| formula | symmetry | case | functional | remark | result |
|---|---|---|---|---|---|
| CuInTe2(110)/AlSb(110) interface | - | - | r2SCAN+rVV10 | - | valence band offset ΔE_v (positive if lower in AlSb) 0.21 eV |
| SrCdMn2Cl8 | P2/m, monoclinic | - | r2SCAN+U+rVV10 | - | m_e* at 7° from c 0.49 m₀; CB effective mass m_e* at 7° from the a* direction 0.55 m₀; electron effective mass along [010] 0.67 m₀ |
| CoPd3O6 | Cmmm, orthorhombic | - | r2SCAN+U | - | effective mass of electrons 1.70 m₀ |
| LiB15 | Imma, orthorhombic | - | DFT-r2SCAN | - | average volume of lithium atoms by Bader partitioning 3.7 Å³; average volume of boron atoms by Bader partitioning 8.0 Å³ |
| Sc5Mg2Pt2Ag | P4/mbm, tetragonal | - | DFT-r2SCAN | - | unscreened free-carrier plasma energy ħω_p 2.77 eV; lowest principal unscreened plasma frequency 2.06 eV; lowest plasmon frequency 12.12 eV; plasmonic quality factor −ε_1/ε_2 at 633 nm 0.15; solar absorptance of an opaque sample 42 %; light transmittance τ_v of a 10 nm layer 31 % |
| Ca(001) coating on rock salt-type ZrC(001) | - | - | r2SCAN+rVV10 | - | separation work 1.35 J m⁻²; work of adhesion (capped at twice the metal surface energy) 1.10 J m⁻²; contact angle θ 0 °; interfacial separation 2.48 Å |
| FeN | F-43m, cubic | - | r2SCAN shifted to the HSE06 gap | - | direct absorption coefficient at 589 nm 0.00 per μm; photovoltaic efficiency limit of a 0.5 μm film from direct optical transitions 7.3 % |
| CdMnTe2 | Pmm2 | - | optB88-vdW+U | not the ground state | magnetic moment 1.2 μB/atom |
| Li2Ba2ThSe5 | C2/m, monoclinic | - | DFT-HSE06 | - | calculated minimum vertical gap between the valence and conduction bands 2.47 eV; calculated fundamental gap including spin–orbit effects 2.08 eV; calculated lowest direct energy gap with spin–orbit effects 2.43 eV |
| SnMg7S6Se2 | P3m1, trigonal | - | PET-MAD-S 1.6 (machine-learned potential) | - | formation energy -1.4 eV/atom |
| Y2InGa2 | P4/mbm, tetragonal | - | DFT-r2SCAN | - | magnetic moment 0.0 μB/atom |
| WMo2 | P-1, triclinic | +1.5% biaxial strain in the (010) plane | EAM (force field) | - | volume 16 Å^3/atom |
| EuZnSn | Pnma, orthorhombic | - | DFT-r2SCAN | - | bulk modulus B 51 GPa |
| R-3m PdCoO2(01-12) on Pmn21 AgCu2PS4(110) | - | - | r2SCAN+rVV10 | this method failed a lab check: work of separation | ideal work of separation (W_sep) 0.61 J m⁻² |
| C3H12GaN | R3m, rhombohedral | at 4 GPa | rVV10 | - | calculated energy band gap 5.1 eV |
| α-Ga2O3(11-20)/La interface | - | - | r2SCAN with HSE06 band edges | this method failed its lab check | electron injection barrier -0.31 eV; hole injection barrier 4.93 eV |